Computed values

Within PBEsol, Sn5SSe3Te (I4mm) is found to have a lowest ω_opt(Γ) (< 0 if imaginary) of -61.82 cm-1.
Hg2SeTe (Pmn21) was studied in r2SCAN, where its lowest ω_opt(Γ) (< 0 if imaginary) equals 12.66 cm-1, its lattice thermal conductivity (κxx + κyy + κzz)/3 at 300 K equals 0.519 W/(m·K) and its average κL at 300 K (isotopically pure) equals 0.519 W/(m·K).
Al2Ag2Se3S (Cm) (under an applied pressure of 2 GPa) was studied in r2SCAN, where its lowest ω_opt(Γ) (< 0 if imaginary) equals 24.11 cm-1, its mean electronic dielectric constant ε∞ equals 7.930 and its direction-averaged n(0) equals 2.816.
V2NSb (P63/mmc) was studied in PET-OMAD-S (machine-learned potential), where its lowest ω_opt(Γ) (< 0 if imaginary) equals 60.67 cm-1.
NaCaLaF6 (P3) ((0001) in-plane biaxial strain of -2%) was studied in r2SCAN, where its lowest ω_opt(Γ) (< 0 if imaginary) equals 101.8 cm-1, its mean electronic dielectric constant ε∞ equals 2.377, its direction-averaged n(0) equals 1.542 and its double refraction (ne − no) equals 0.024.
MnCo2Pd (P3m1) was studied in PBEsol, where its lowest ω_opt(Γ) (< 0 if imaginary) equals 73.84 cm-1.
Within PET-MAD-S 1.6 (machine-learned potential), CaLa2SbN (P4/mmm) is found to have a lowest ω_opt(Γ) (< 0 if imaginary) of 83.53 cm-1.
CaZn3Te4 (Pm) was studied in MACE-MPA-0 (machine-learned potential), where its lowest ω_opt(Γ) (< 0 if imaginary) equals 17.25 cm-1.
Within PBEsol, CuZnAs (P63mc) is found to have a lowest ω_opt(Γ) (< 0 if imaginary) of 29.98 cm-1.
Rb2Mg2AsBi (P4mm) was studied in PET-OMat-S (machine-learned potential), where its lowest ω_opt(Γ) (< 0 if imaginary) equals 56.53 cm-1.
Ga3Al2AsP4 (Imm2) was studied in PBEsol, where its lowest ω_opt(Γ) (< 0 if imaginary) equals 69.29 cm-1.
Cs2PbBr4 (C2/m) was studied in r2SCAN, where its lowest ω_opt(Γ) (< 0 if imaginary) equals 34.32 cm-1, its mean electronic dielectric constant ε∞ equals 3.350 and its direction-averaged n(0) equals 1.830.